DFT results

C2/m CoGe(001) on Fd-3m C(110), fit 3 | r2SCAN+rVV10 with HSE06 band edges (remark: this method failed a lab check: a barrier's change between two metals on one substrate) | n-SBH: 4.34 eV | p-SBH: 0.969 eV
Cu4 La3 Pd4 (space group Immm) | DFT-r2SCAN | mean Bader basin volume V_Bader of La: 21.5 Å^3 | mean Bader basin volume V_Bader of Pd: 21.1 Å^3 | mean Bader basin volume V_Bader of Cu: 16.7 Å^3
Ba4 H1 I1 N2 (space group R-3m) | r2SCAN+D3(BJ)-ATM | computed Eg: 1.34 eV
Ca4SiN4 (space group P21/c), Si vacancy, in the growth that favours it most | r2SCAN with HSE06 band edges | charge-state -3 formation energy (EF at the VB maximum): 11.02 eV | charge-state -4 formation energy (EF at the VB maximum): 13.39 eV
In5 La4 Pt2 (space group P2/m) | DFT-r2SCAN | C11: 97.1 GPa | C12: 46.0 GPa | C13: 43.8 GPa | C22: 65.6 GPa | C23: 52.5 GPa | C33: 102 GPa
Fe1 Mg1 O10 Si4 (space group P4/ncc) | r2SCAN+U shifted to the HSE06 gap | ordinary-ray index of refraction at a wavelength of 589 nm: 1.63 | refractive index along the c axis at 589 nm: 1.64
Ni2Al (space group Cmc21) | DFT-r2SCAN (remark: without LO-TO splitting) | ω_max(Γ): 369 1/cm
amorphous Hf56Si27Al17 oxynitride with 6% N | r2SCAN+rVV10 (remark: a learned potential made the glass) | density ρ: 6.67 g/cm3